DFT results

Compound & Symmetry & Case & Method & Remark & Result \\
\hline
GaAlPSb & #115 & - & DFT-PBEsol & - & softest optical mode frequency at q = 0 (negative if unstable) 54.46 1/cm; mean linear expansion coefficient α at 300 K 4.888 ppm/°C; average Grüneisen parameter at 300 K 0.630; constant-pressure heat capacity (Cp) at 300 K 90.04 J/(mol K); S(298.15 K) 120.60 J/(mol K) \\
MgV8O20 & Pm & - & r2SCAN+rVV10 & - & distance to the convex hull 45 meV/atom; cohesive energy 5.95 eV atom⁻¹; density of states at the Fermi level 0.24 per eV per atom; unrenormalized Sommerfeld coefficient γ$_{0}$ 16.5 mJ/(mol K²); D$_{calc}$ 3.53 g/cm³ \\
calcium cobalt nickel silicide CaCoNiSi$_{2}$ & #119 & - & DFT-r2SCAN & - & distance to the convex hull 2 meV/atom; cohesive energy 4.76 eV atom⁻¹; density of states at the Fermi level 0.44 per eV per atom; unrenormalized Sommerfeld coefficient γ$_{0}$ 5.20 mJ/(mol K²); D$_{calc}$ 4.71 g/cm³ \\
intermetallic LaZn$_{4}$ & #63 & - & DFT-r2SCAN & - & distance to the convex hull 0.0 meV/atom; cohesive energy 2.34 eV atom⁻¹; density of states at the Fermi level 0.52 per eV per atom; unrenormalized Sommerfeld coefficient γ$_{0}$ 6.10 mJ/(mol K²); D$_{calc}$ 6.87 g/cm³ \\
platinum gallium germanide Pt$_{7}$GaGe$_{2}$ & #139 & - & DFT-r2SCAN & - & distance to the convex hull 28 meV/atom; cohesive energy 5.46 eV atom⁻¹; density of states at the Fermi level 0.41 per eV per atom; unrenormalized Sommerfeld coefficient γ$_{0}$ 9.7 mJ/(mol K²); D$_{calc}$ 16.49 g/cm³; energy of formation including the spin-orbit interaction -0.380 eV atom⁻¹ \\
titanium silicide TiSi & #65 & - & PBEsol+DMFT & - & γ 2.630 mJ/(mol K²) \\
an amorphous solid of 82.9% SiO2, 11.5% B2O3, 4.3% Na2O, 1.3% Al2O3 by moles & - & - & r2SCAN+rVV10 & a learned potential made the glass & vibrational contribution to the entropy at 300 K 1.76 k_B per atom; vibrational zero-point energy 107 meV/atom \\
Chevrel-phase PuMo$_{6}$Se$_{8}$ & - & - & DFT-r2SCAN & - & distance to the convex hull 0.0 meV/atom; cohesive energy 4.64 eV atom⁻¹; density of states at the Fermi level 0.49 per eV per atom; unrenormalized Sommerfeld coefficient γ$_{0}$ 17.4 mJ/(mol K²); D$_{calc}$ 7.71 g/cm³; energy of formation including the spin-orbit interaction -0.814 eV atom⁻¹ \\
intermetallic ScHfRh$_{2}$ & #123 & - & DFT-r2SCAN & - & distance to the convex hull 23 meV/atom; cohesive energy 6.31 eV atom⁻¹; density of states at the Fermi level 0.65 per eV per atom; unrenormalized Sommerfeld coefficient γ$_{0}$ 6.16 mJ/(mol K²); D$_{calc}$ 10.53 g/cm³; energy of formation including the spin-orbit interaction -0.990 eV atom⁻¹ \\
Si$_{0.52}$B$_{0.3}$Ca$_{0.1}$La$_{0.08}$O$_{1.71}$ glass & - & - & r2SCAN+rVV10 & a learned potential made the glass & vibrational contribution to the entropy at 300 K 1.85 k_B per atom; vibrational zero-point energy 104 meV/atom \\
intermetallic ZrTi$_{2}$Os$_{3}$ & #164 & - & PET-OMAD-S (machine-learned potential) & - & mean linear expansion coefficient α at 300 K 6.575 ppm/°C; average Grüneisen parameter at 300 K 1.748; constant-pressure heat capacity (Cp) at 300 K 140.64 J/(mol K); S(298.15 K) 183.54 J/(mol K) \\
copper mercury iodide Cu$_{2}$HgI$_{4}$ & #111 & - & PET-OMAD-S (machine-learned potential) & - & softest optical mode frequency at q = 0 (negative if unstable) 33.26 1/cm; mean linear expansion coefficient α at 300 K 2.845 ppm/°C; average Grüneisen parameter at 300 K 0.147; constant-pressure heat capacity (Cp) at 300 K 171.29 J/(mol K); S(298.15 K) 357.42 J/(mol K) \\
NiRh4Al3 & P4/mmm & - & DFT-r2SCAN & - & distance to the convex hull 5 meV/atom; cohesive energy 5.53 eV atom⁻¹; density of states at the Fermi level 0.23 per eV per atom; unrenormalized Sommerfeld coefficient γ$_{0}$ 4.40 mJ/(mol K²); D$_{calc}$ 8.78 g/cm³ \\
silver selenide AgSe$_{2}$ & #205 & - & DFT-r2SCAN & - & distance to the convex hull 0.0 meV/atom; cohesive energy 2.73 eV atom⁻¹; density of states at the Fermi level 0.50 per eV per atom; unrenormalized Sommerfeld coefficient γ$_{0}$ 3.51 mJ/(mol K²); D$_{calc}$ 6.37 g/cm³ \\
AuSb$_{2}$ with zinc occupying 6 out of 16 antimony sites & - & - & DFT-r2SCAN & it fails the test of stability & volume change on formation from the elements -0.98 %; formation energy relative to the pure elements -0.0304 eV/atom; ΔE vs. competing phases 0.0948 eV/atom \\
titanium cobalt germanide Ti$_{4}$Co$_{7}$Ge$_{6}$ & #229 & - & DFT-r2SCAN & - & distance to the convex hull 30 meV/atom; cohesive energy 4.84 eV atom⁻¹; density of states at the Fermi level 0.49 per eV per atom; unrenormalized Sommerfeld coefficient γ$_{0}$ 19.7 mJ/(mol K²); D$_{calc}$ 7.83 g/cm³ \\
hafnium iridium arsenide Hf$_{4}$IrAs & #124 & - & DFT-r2SCAN & - & distance to the convex hull 72 meV/atom; cohesive energy 6.69 eV atom⁻¹; density of states at the Fermi level 0.75 per eV per atom; unrenormalized Sommerfeld coefficient γ$_{0}$ 10.68 mJ/(mol K²); D$_{calc}$ 13.94 g/cm³; energy of formation including the spin-orbit interaction -0.795 eV atom⁻¹ \\
magnesium indium germanide MgInGe & #189 & - & DFT-r2SCAN & - & distance to the convex hull 109 meV/atom; cohesive energy 2.73 eV atom⁻¹; density of states at the Fermi level 0.30 per eV per atom; unrenormalized Sommerfeld coefficient γ$_{0}$ 2.13 mJ/(mol K²); D$_{calc}$ 5.41 g/cm³ \\
nickel cadmium phosphide Ni$_{4}$CdP$_{3}$ & #44 & - & DFT-r2SCAN & - & distance to the convex hull 3 meV/atom; cohesive energy 4.17 eV atom⁻¹; density of states at the Fermi level 0.41 per eV per atom; unrenormalized Sommerfeld coefficient γ$_{0}$ 7.76 mJ/(mol K²); D$_{calc}$ 7.08 g/cm³ \\
Ba$_{3}$In$_{2}$O$_{5}$Te & #123 & - & a learned potential, harmonic, at constant volume, without any electrons' part, on a structure that the potential relaxed and DFT didn't & - & lattice specific heat C$_{v}$ at 298 K (harmonic phonons, ML potential) 241 J/(mol K) \\
intermetallic Y$_{2}$Pt$_{3}$Sn$_{5}$ & #72 & - & DFT-r2SCAN & - & distance to the convex hull 140 meV/atom; cohesive energy 4.86 eV atom⁻¹; density of states at the Fermi level 0.32 per eV per atom; unrenormalized Sommerfeld coefficient γ$_{0}$ 7.5 mJ/(mol K²); D$_{calc}$ 9.90 g/cm³; energy of formation including the spin-orbit interaction -0.683 eV atom⁻¹ \\
intermetallic ZrFeIn$_{5}$ & #123 & - & DFT-r2SCAN & - & distance to the convex hull 86 meV/atom; cohesive energy 3.32 eV atom⁻¹; density of states at the Fermi level 0.41 per eV per atom; unrenormalized Sommerfeld coefficient γ$_{0}$ 6.79 mJ/(mol K²); D$_{calc}$ 7.97 g/cm³ \\
magnesium sulfide MgS$_{2}$ & #205 & - & DFT-r2SCAN & - & vibrational entropy at 50 K 3.3 J/(mol K); vibrational entropy at 100 K 16.8 J/(mol K); vibrational entropy at 200 K 48.3 J/(mol K); vibrational entropy at 298 K 72.9 J/(mol K); vibrational entropy at 600 K 121.5 J/(mol K); vibrational entropy at 1000 K 158.7 J/(mol K) \\
scandium zinc oxide Sc$_{3}$ZnO & #221 & - & r2SCAN, harmonic & - & upper bound over lower bound of the lowest forbidden phonon frequency range (DFT-r2SCAN, 1 if there is none) 1.15; zero-point energy (r2SCAN) 45.0 meV/atom; r2SCAN vibrational entropy at 298 K 131.5 J/(mol K) \\
intermetallic Sr$_{2}$PdZn$_{7}$ & #115 & - & DFT-r2SCAN & - & distance to the convex hull 40 meV/atom; cohesive energy 2.11 eV atom⁻¹; density of states at the Fermi level 0.48 per eV per atom; unrenormalized Sommerfeld coefficient γ$_{0}$ 11.4 mJ/(mol K²); D$_{calc}$ 6.16 g/cm³ \\
intermetallic Pt$_{7}$Ni$_{5}$ & #25 & +2% (010) biaxial strain & PBEsol+DMFT & - & γ 100.72 mJ/(mol K²) \\
zirconium chromium aluminum carbide Zr$_{3}$CrAl$_{2}$C$_{2}$ & #164 & at the lattice parameters of Zr$_{3}$NbAl$_{2}$C$_{2}$ & PBEsol+DMFT & - & γ 12.280 mJ/(mol K²) \\
BaYMn4P4 & P4/mmm & - & PBEsol+DMFT & - & γ 88.18 mJ/(mol K²) \\
intermetallic La$_{2}$Pd$_{4}$CuAl$_{3}$ & #115 & - & DFT-r2SCAN & - & distance to the convex hull 36 meV/atom; cohesive energy 4.67 eV atom⁻¹; density of states at the Fermi level 0.59 per eV per atom; unrenormalized Sommerfeld coefficient γ$_{0}$ 13.9 mJ/(mol K²); D$_{calc}$ 7.25 g/cm³ \\
intermetallic BaPd$_{2}$Al$_{9}$ & #191 & - & DFT-r2SCAN & - & distance to the convex hull 52 meV/atom; cohesive energy 3.95 eV atom⁻¹; density of states at the Fermi level 0.32 per eV per atom; unrenormalized Sommerfeld coefficient γ$_{0}$ 9.0 mJ/(mol K²); D$_{calc}$ 4.22 g/cm³ \\
intermetallic NiCu$_{3}$ & #65 & - & DFT-r2SCAN & - & C$_{V}$,m at 50 K 18.8 J/(mol K); C$_{V}$,m at 100 K 57.2 J/(mol K); C$_{V}$,m at 200 K 85.6 J/(mol K); C$_{V}$,m at 298 K 92.8 J/(mol K); C$_{V}$,m at 600 K 98.0 J/(mol K); C$_{V}$,m at 1000 K 99.2 J/(mol K) \\
As$_{0.2}$Te$_{0.6}$Se$_{0.07}$S$_{0.13}$ glass & - & - & r2SCAN+rVV10 & a learned potential made the glass & vibrational contribution to the entropy at 300 K 5.59 k_B per atom; vibrational zero-point energy 22.0 meV/atom \\